Simulation summary

Calculations on Li2BaMg2Ge2 (R-3m) with r²SCAN yield a unit-cell volume (hexagonal axes, Z = 3) of 479.0 Å³.

With r²SCAN, we obtain for Hf4AgAu3Cu16 (P-43m) a unit cell volume (24 atoms) of 327.1 Å³.

Calculations on gold iridium fluoride (AuIrF7) (Imma) with GGA-PBE yield a unit-cell volume (Z = 4) of 787.3 Å³.

Calculations on intermetallic Pd5Pt7Zn2Al2 (I-42m) with PET-OMat-S (machine-learned potential) yield a volume of the conventional unit cell (32 atoms) of 480.3 Å³.

With r2SCAN+rVV10, we obtain for indium manganese fluoride (InMnF3) (Ama2) (remark: not the ground state; doubtful: it relaxed to a cell whose proportions differ from the given one's by over 8%) a volume of the conventional unit cell (20 atoms) of 344.1 Å³.

Calculations on intermetallic Au4Ga3Pb3 (P3m1) with HSE yield a unit cell volume (Z = 1) of 232.4 Å³ and a volume per atom of 23.24 Å³.

Calculations on CsCl-type CoAl with LDA yield a unit-cell volume of 21.78 Å³ and a number of atoms in the cell of 2.

Calculations on barium manganese cobalt arsenide (BaMnCoAs2) (I-4m2) with GGA-PBE (remark: doubtful) yield a unit cell volume of 208.1 Å³ and a number of formula units Z of 2.

With HSE, we obtain for Ni8Bi2P (Immm) a cell volume V of 290.9 Å³ and a number of formula units Z of 2.

Calculations on intermetallic La2CoAg (P2_1/m) with r²SCAN yield a cell volume of 203.5 Å³, a number of formula units Z of 2 and a volume per atom of 25.43 Å³.

Calculations on K2Na3(CN2)2(N3) (C2/m) with r²SCAN yield a unit cell volume of 421.4 Å³, a number of formula units Z of 2 and a volume per atom of 15.05 Å³.

With GGA-PBEsol, we obtain for tantalum niobium oxide (TaNbO5) (Pm) a volume of the unit cell (7 atoms) of 96.39 Å³.

Calculations on KLaTiO4 (P21/m) with r²SCAN yield a unit cell volume (14 atoms) of 287.7 Å³ and a volume per atom of 20.55 Å³.

Calculations on intermetallic Fe7Co5PtNi (P4mm) with EAM (force field) (remark: doubtful: it relaxed to a cell whose proportions differ from the given one's by over 8%) yield a cell volume V of 160.6 Å³ and a number of formula units Z of 1.

With r²SCAN, we obtain for intermetallic Ti3Nb3Au (P-1) a unit cell volume of 241.6 Å³ and a number of formula units Z of 2.

Calculations on CuNiF7 (P-1) with r2SCANh yield a unit cell volume (18 atoms) of 220.5 Å³ and a volume per atom of 12.25 Å³.

Calculations on intermetallic Cu2Co3Ni3 (P-4m2) with PET-OMat-S (machine-learned potential) yield a unit cell volume of 88.54 Å³ and a number of atoms in the cell of 8.

With r²SCAN, we obtain for intermetallic PdAu6 (R-3m) a volume of the unit cell (hexagonal axes, Z = 3) of 361.8 Å³ and a volume per atom of 17.23 Å³.

With PET-MAD-S 1.6 (machine-learned potential), we obtain for Pb5C4Ge (R3m) a unit cell volume (hexagonal axes, Z = 3) of 637.1 Å³.

With SevenNet-l3i5 (machine-learned potential), we obtain for intermetallic FeCoAu (Pmm2) a conventional cell volume (Z = 2) of 83.89 Å³.

Calculations on Mg3HgSSe3 (Amm2) with LDA yield a conventional cell volume of 403.5 Å³ and a number of formula units Z of 2.

Calculations on Sn2GeSi5 (Cm) with MACE-MPA-0 (machine-learned potential) yield a cell volume of 385.7 Å³ and a number of formula units Z of 2.

With GFN1-xTB (tight binding), we obtain for GeSi4C4Sn (P3m1) a cell volume V of 135.6 Å³ and a number of formula units Z of 1.

Calculations on La2Ti2O7 (Cmc21) with r²SCAN yield a unit cell volume of 558.4 Å³, a number of formula units Z of 4 and a volume per atom of 12.69 Å³.